Simulation summary

Task: estimate the r2SCAN result for Sc and V on each other's sites in zircon-type ScVO4 (space group I41/amd) (charge: 0) (remark: ends as another defect, in which an exchanged atom lies far from the site that it was given).
Answer: antisite pair formation energy (nearby sites) 4.74 eV

Task: estimate the r2SCAN result for the Hf–Te exchange defect in Hf5Te4 (space group I4/m) (charge: 0).
Answer: antisite pair formation energy (nearby sites) 3.88 eV